Computed values

Within r2SCAN+U, FeTiNbO6 (P42nm, No. 102) is found to have an energy above the convex hull of 23 meV per atom and a crystal density of 4.95 g/cm³. Within r2SCAN+rVV10, rhombohedral PdCoO2(0001) on orthorhombic Zn2PN3(100) is found to have a minimum atom–atom distance between film and substrate of 2.12 Å and an interface dipole Δ of 0.447 eV. TaAg2Au8 (Immm, No. 71) was studied in r2SCAN, where its imaginary dielectric function ε_2 (interband only) at 0.5 eV equals 50, its imaginary dielectric function ε_2 (interband only) at 0.75 eV equals 42, its imaginary dielectric function ε_2 (interband only) at 1 eV equals 40, its imaginary dielectric function ε_2 (interband only) at 1.25 eV equals 39, its imaginary dielectric function ε_2 (interband only) at 1.5 eV equals 39 and its imaginary dielectric function ε_2 (interband only) at 2 eV equals 28. YGaN2 (P2/m) was studied in PET-MAD-S 1.6 (machine-learned potential), where its heat of formation equals -1.0 eV per atom.